DFT results

We ran GFN1-xTB (tight binding) on Ga5P4Sb (Imm2) and found that its conventional cell volume (20 atoms) is 471.9 Å³.
We ran rev-vdW-DF2 on gold copper fluoride (AuCuF6) (R-3) and found that its unit cell volume (hexagonal axes) is 320.7 Å³ and its number of atoms in the cell is 24.
We ran r²SCAN+rVV10 on calcium lanthanum ruthenium silicide (CaLaRu4Si4) (P4/mmm) and found that its conventional cell volume (10 atoms) is 172.2 Å³.
We ran r²SCAN on Cd4S3Se (Pmm2) and found that its unit cell volume is 209.7 Å³ and its number of formula units Z is 1.
We ran PBEsol on B1 ZrN and found that its cell volume (8 atoms) is 94.28 Å³.
We ran LDA on Cs2Rb2Au2AsP (Pm) and found that its conventional cell volume is 243.7 Å³ and its number of atoms in the cell is 8.
When intermetallic MnCu (P6_3/mmc) is calculated with PBE, the cell volume is 49.68 Å³, the number of formula units Z is 2 and the volume per atom is 12.42 Å³.
When silver scandium telluride (AgScTe2) (I-42d) is calculated with TM, the conventional cell volume is 530.6 Å³, the number of atoms in the cell is 16 and the volume per atom is 33.16 Å³.
We ran PET-OMat-S (machine-learned potential) on HgGaTe2 (R-3m) and found that its cell volume V (hexagonal axes, Z = 3) is 331.1 Å³.
We ran r²SCAN on yttrium manganese arsenide (YMnAs) (P4/nmm) and found that its cell volume V (Z = 2) is 117.2 Å³.
When Nowotny phase Nb5Si3N is calculated with r²SCAN, the cell volume (18 atoms) is 261.7 Å³ and the volume per atom is 14.54 Å³.
We ran rev-vdW-DF2 on Sn(SCN)F (Pnma) and found that its conventional cell volume (20 atoms) is 393.8 Å³ and its volume per atom is 19.69 Å³.
When Sc2InGaN4 (Cmmm) is calculated with PET-OMat-S (machine-learned potential), the unit cell volume is 185.0 Å³ and the number of formula units Z is 2.
We ran r²SCAN on NbCoGe (P4/nmm) and found that its conventional cell volume (Z = 2) is 84.66 Å³.
When calcium nickel nitride (Ca2NiN2) (I4/mmm) is calculated with r²SCAN+rVV10, the unit cell volume (Z = 2) is 151.4 Å³.
When AuAsP2S7 (C2) is calculated with PBEsol, the volume of the conventional unit cell is 516.0 Å³ and the number of formula units Z is 2.
We ran PBE on intermetallic HfFe4Al8 (I4/mmm) and found that its unit-cell volume is 364.8 Å³ and its number of formula units Z is 2.
We ran r²SCANh on zinc cobalt oxide (ZnCoO2) (Pna2_1) and found that its unit cell volume is 188.2 Å³ and its number of formula units Z is 4.
When GaAl4N2P3 (I-4m2) is calculated with LDA, the unit cell volume (Z = 2) is 307.9 Å³ and the volume per atom is 15.40 Å³.
When CsCl-type MnNi is calculated with PET-OMat-S (machine-learned potential), the unit-cell volume (Z = 1) is 24.71 Å³.
We ran PBEsol on BaZrPI (R3m) and found that its unit-cell volume (hexagonal axes, Z = 3) is 338.2 Å³.
We ran r²SCAN+rVV10 on Ba4CoCuAg2N2 (I4/mmm) and found that its volume of the conventional unit cell is 476.5 Å³ and its number of formula units Z is 2.
When LiCd2Te2F13 (C2) is calculated with r²SCAN+D4, the volume of the conventional unit cell is 520.6 Å³ and the number of atoms in the cell is 36.
When VRhIrGa (I-4m2) is calculated with r²SCAN, the cell volume (Z = 2) is 109.6 Å³.
When ZnCdHg2S2Te2 (P3m1) is calculated with PET-OMat-S (machine-learned potential), the cell volume V is 477.5 Å³, the number of atoms in the cell is 16 and the volume per atom is 29.85 Å³.
We ran HSE06 on intermetallic Cr2Mo5 (C2/m) and found that its volume of the conventional unit cell is 200.0 Å³ and its number of atoms in the cell is 14.
When Ra3CrS5 (P63/mcm) is calculated with r²SCAN, the cell volume V (18 atoms) is 484.0 Å³.
When HfSnGeSiO8 (Pmmm) is calculated with PBEsol, the volume of the conventional unit cell (12 atoms) is 128.3 Å³.
We ran r²SCAN on Y3PSe2 (C2/m) and found that its unit-cell volume is 283.2 Å³ and its number of formula units Z is 2.
We ran r²SCAN on barium aluminum zirconium oxide (BaAl2ZrO6) (P4/mmm) and found that its conventional cell volume is 104.6 Å³, its number of formula units Z is 1 and its volume per atom is 10.46 Å³.
We ran TPSS on cubic CsGeI3 (Pm-3m) and found that its cell volume (5 atoms) is 216.9 Å³ and its volume per atom is 43.37 Å³.
We ran r²SCAN on omega-Hf and found that its unit-cell volume is 66.18 Å³ and its number of atoms in the cell is 3.